Simulation summary

DFT-HSE06 gives Ca₂Sc₃S₆ (C2/m, No. 12) a unit cell volume of 470.0 Å³ and a number of atoms in the cell of 22.
rMS-RPBEl predicts that MoNi4 (I4/m) has a volume of the unit cell (10 atoms) of 113.6 Å³.
DFT (LDA) predicts that YBi₂O₄Br (P4/mmm, No. 123) has a unit-cell volume (Z = 1) of 133.3 Å³.
r2SCAN+U predicts that fluorite plutonium dioxide has a cell volume of 158.4 Å³ and a number of atoms in the cell of 12.
DFT-r2SCAN predicts that CoNiGe (P6₃/mmc, No. 194) has a volume of the unit cell (Z = 2) of 69.78 Å³ and a volume per atom of 11.63 Å³.
rev-vdW-DF2 gives Hg₃As₂Cl₂ (P-1, No. 2) a unit-cell volume (Z = 1) of 203.9 Å³.
HSE06+D3 gives alpha-tantalum a volume of the unit cell (2 atoms) of 34.50 Å³.
DFT-r2SCAN predicts that Ti₈Ni (I4/mmm, No. 139) has a cell volume V (18 atoms) of 290.8 Å³.
DFT-r2SCAN gives TiPd₁₂Au₃ (P4/mmm, No. 123) a volume of the unit cell (Z = 1) of 245.6 Å³ and a volume per atom of 15.35 Å³.
PET-OMAD-S (machine-learned potential) predicts that Nb₂WSi₆ (C222, No. 21) has a conventional cell volume (18 atoms) of 251.9 Å³.
r2SCAN+rVV10 predicts that TlAlSiO₄ (P2₁/c, No. 14) has a unit-cell volume (Z = 4) of 411.0 Å³.
DFT-r2SCAN gives Hf₃MnFe₈ (P3m1, No. 156) a unit cell volume of 168.4 Å³, a number of atoms in the cell of 12 and a volume per atom of 14.03 Å³.
DFT-HSE06 gives Ga5NPAs3 (Imm2) a conventional cell volume of 391.7 Å³ and a number of formula units Z of 2.
DFT-PBEsol predicts that BeZn₂SeTe₂ (P3m1, No. 156) has a unit cell volume of 144.2 Å³, a number of atoms in the cell of 6 and a volume per atom of 24.04 Å³.
DFT-PBE predicts that Ba₂ZrHfO₆ (P4/mmm, No. 123) has a cell volume (10 atoms) of 149.9 Å³ and a volume per atom of 14.99 Å³.
DFT-PBEsol gives LiSbTe₂ (C2/m, No. 12) a unit cell volume (Z = 2) of 219.5 Å³ and a volume per atom of 27.44 Å³.
SevenNet-0 (machine-learned potential) predicts that CuAu₂BiSe₄ (I-42m, No. 121) has a volume of the unit cell of 428.4 Å³ and a number of formula units Z of 2.
SevenNet-0 (machine-learned potential) predicts that CuPt-ordered In₂AsSb has a volume of the conventional unit cell (hexagonal axes) of 396.4 Å³, a number of atoms in the cell of 12 and a volume per atom of 33.03 Å³.
DFT-r2SCAN gives LiLaAg2P2 (P-3m1) a cell volume V of 113.0 Å³ and a number of atoms in the cell of 6.
DFT-r2SCAN predicts that hexagonal Pd₂Ge (P-62m, No. 189) has a unit cell volume (9 atoms) of 135.5 Å³.
DFT-r2SCAN gives ZrSnO4 (Pmn21) a cell volume V of 450.4 Å³ and a number of formula units Z of 6.
r2SCAN+rVV10 gives WSi₂O₇ (C2, No. 5) a cell volume V (Z = 16) of 2024 Å³ and a volume per atom of 12.65 Å³.
DFT-r2SCAN predicts that Nb₂RuPt (P4/mmm, No. 123) has a unit cell volume (Z = 1) of 63.72 Å³ and a volume per atom of 15.93 Å³.
DFT-PBEsol gives ScCo₂Mg (Cmcm, No. 63) a cell volume V (Z = 4) of 221.2 Å³.